monoclinic Ta₂Se₃(101̄)/tetragonal HfO₂(100) interface by r²SCAN+rVV10 (remark: this method failed a lab check: work of separation) -> work per unit area to separate the interface into two free surfaces 0.721 J m-2
cubic GeTe(111)/rhombohedral BaTiF₆(112̄0) interface by r²SCAN+rVV10 -> work per unit area to separate the interface into two free surfaces 0.21 J m-2, closest atomic contact across the interface 2.67 Å, interfacial dipole -0.06 eV
Fd-3m Si(100) on I-42d MgGeP2(001), fit 3 by r²SCAN+rVV10 -> reversible work per unit area to separate the interface into two free surfaces 1.89 J m-2, minimum atom–atom separation across the interface 2.16 Å, interfacial dipole -0.34 eV
cubic BaZrO₃(110)/perovskite SrBiO₃(010) interface by r²SCAN+rVV10 -> work per unit area to separate the interface into two free surfaces 2.37 J m-2, closest atomic contact across the interface 2.06 Å, interfacial dipole 0.103 eV
P4/mmm MnAl(101) on C2/m Al2O3(100), fit 2 by r²SCAN+rVV10 (remark: this method failed a lab check: work of separation) -> work per unit area to separate the interface into two free surfaces 0.546 J m-2
tetragonal GeO₂(110)/orthorhombic Ag₂GeS₃(010) interface by r²SCAN+rVV10 -> work per unit area to separate the interface into two free surfaces 0.89 J m-2, closest atomic contact across the interface 1.86 Å, interfacial dipole 0.64 eV
R3m ZrCl2(0001) on P-4m2 HgCdTe2(100) [zincblende (110)] by r²SCAN+rVV10 -> work per unit area to separate the interface into two free surfaces 0.16 J m-2, closest atomic contact across the interface 3.52 Å, interfacial dipole -0.14 eV
δ-NbN(100)/cubic SrN₂O₆(100) interface by r²SCAN+rVV10 (remark: this method failed a lab check: work of separation) -> work per unit area to separate the interface into two free surfaces 1.93 J m-2
Nb(110) on LiF(001) (rock salt structure) by r²SCAN+rVV10 (remark: this method failed a lab check: a work of adhesion's change between two substrates) -> reversible work per unit area to separate the interface into two free surfaces 0.350 J m-2, min(W_sep, 2γ_metal) 0.350 J m-2, contact angle (CA) 149 °
cubic BaSnO₃(100)/tetragonal InGaSb₂(001) [zincblende (100)] interface by r²SCAN+rVV10 -> work per unit area to separate the interface into two free surfaces 1.06 J m-2, closest atomic contact across the interface 1.96 Å
interface between Ni(001) and La-terminated La₂SiO₅(010) by r²SCAN+rVV10 (remark: this method failed a lab check: a work of adhesion's change between two substrates) -> reversible work per unit area to separate the interface into two free surfaces 1.29 J m-2, min(W_sep, 2γ_metal) 1.29 J m-2, contact angle (CA) 124 °
interface between Rh(001) and BeO(101̄0) by r²SCAN+rVV10 (remark: this method failed a lab check: a work of adhesion's change between two substrates) -> reversible work per unit area to separate the interface into two free surfaces 1.05 J m-2, min(W_sep, 2γ_metal) 1.05 J m-2, contact angle (CA) 131 °
cubic CoSi(110)/delafossite PtCoO₂(011̄2) interface by r²SCAN+rVV10 -> work per unit area to separate the interface into two free surfaces 2.29 J m-2, closest atomic contact across the interface 1.76 Å, Φ(CoSi) − Φ(PtCoO₂) -0.04 eV
orthorhombic Sr₃As₄(010)/rhombohedral RbSmO₂(0001) interface by r²SCAN+rVV10 -> work per unit area to separate the interface into two free surfaces 0.19 J m-2, closest atomic contact across the interface 3.50 Å, interfacial dipole 0.93 eV
orthorhombic PtGeSe(010)/rock-salt KF(100) interface by r²SCAN+rVV10 -> work per unit area to separate the interface into two free surfaces 0.220 J m-2, closest atomic contact across the interface 3.44 Å, interfacial dipole 0.290 eV
fcc Al(100)/orthorhombic YF₃(010) interface by r²SCAN+rVV10 (remark: this method failed a lab check: work of separation) -> work per unit area to separate the interface into two free surfaces 0.223 J m-2
cubic Yb(100)/rhombohedral RbLaO₂(101̄4) interface by r²SCAN+rVV10 (remark: this method failed a lab check: work of separation) -> work per unit area to separate the interface into two free surfaces 1.10 J m-2
Fm-3m BaF2(110) on Fm-3m PbS(100), fit 2 by r²SCAN+rVV10 -> work per unit area to separate the interface into two free surfaces 0.497 J m-2, closest atomic contact across the interface 2.90 Å, interfacial dipole -1.15 eV
trigonal ZrSe₂(0001)/hexagonal MoS₂(0001) interface by r²SCAN+rVV10 -> work per unit area to separate the interface into two free surfaces 0.30 J m-2, closest atomic contact across the interface 3.41 Å, interfacial dipole 0.07 eV
hexagonal WN(101̄0)/orthorhombic GeF₂(011) interface by r²SCAN+rVV10 (remark: this method failed a lab check: work of separation) -> work per unit area to separate the interface into two free surfaces 0.30 J m-2
WC-type MoP(0001)/hexagonal Pd₂Si(0001) interface by r²SCAN+rVV10 -> work per unit area to separate the interface into two free surfaces 4.40 J m-2, closest atomic contact across the interface 2.71 Å, Φ(MoP) − Φ(Pd₂Si) -0.30 eV
monoclinic ZnWO₄(010)/orthorhombic ScAlN₂(110) [wurtzite (10-10)] interface by r²SCAN+rVV10 -> work per unit area to separate the interface into two free surfaces 2.11 J m-2, closest atomic contact across the interface 1.89 Å, interfacial dipole 0.398 eV
Fm-3m VN(100) on F-43m AlP(100) by r²SCAN+rVV10 (remark: this method failed a lab check: work of separation) -> work per unit area to separate the interface into two free surfaces 1.44 J m-2
tetragonal Zr₂Ni(211)/body-centered tetragonal In(110) interface by r²SCAN+rVV10 -> work per unit area to separate the interface into two free surfaces 2.97 J m-2, closest atomic contact across the interface 2.58 Å, Φ(Zr₂Ni) − Φ(In) -0.03 eV
rhombohedral Ge₄As₂Te₇(0001)/cubic ZrO₂(111) interface by r²SCAN+rVV10 -> work per unit area to separate the interface into two free surfaces 0.32 J m-2, closest atomic contact across the interface 3.23 Å
fcc Pt(111)/B2 TiRe(111) interface, coincidence cell 2 by r²SCAN+rVV10 -> work per unit area to separate the interface into two free surfaces 5.54 J m-2, closest atomic contact across the interface 2.48 Å, Φ(Pt) − Φ(TiRe) 1.97 eV
Co(0001) on Ta2O5(111) (B-type pentoxide structure) by r²SCAN+rVV10 (remark: this method failed a lab check: a work of adhesion's change between two substrates) -> reversible work per unit area to separate the interface into two free surfaces 1.23 J m-2, min(W_sep, 2γ_metal) 1.23 J m-2, contact angle (CA) 121 °
P42/mnm SnO2(101) on P63/mmc MoSe2(0001) by r²SCAN+rVV10 -> work per unit area to separate the interface into two free surfaces 0.492 J m-2, closest atomic contact across the interface 2.88 Å, interfacial dipole 0.773 eV
cubic MgS(100)/orthorhombic Rb₂PtS₂(001) interface by r²SCAN+rVV10 -> work per unit area to separate the interface into two free surfaces 0.258 J m-2, closest atomic contact across the interface 3.57 Å, interfacial dipole 0.705 eV
P-3m1 SiTe2(01-11) on P-1 HfZrO4(110) [baddeleyite (110)] by r²SCAN+rVV10 (remark: this method failed a lab check: work of separation) -> work per unit area to separate the interface into two free surfaces 0.794 J m-2
cubic FeSi(100)/tetragonal FeGa₃(001) interface by r²SCAN+rVV10 -> work per unit area to separate the interface into two free surfaces 3.14 J m-2, closest atomic contact across the interface 2.25 Å, interfacial dipole 0.58 eV
interface between Ru(0001) and N-terminated tungsten carbide-type TaN(0001) by r²SCAN+rVV10 -> reversible work per unit area to separate the interface into two free surfaces 3.74 J m-2, min(W_sep, 2γ_metal) 3.74 J m-2, contact angle (CA) 81 °, equilibrium interface separation d_eq 1.70 Å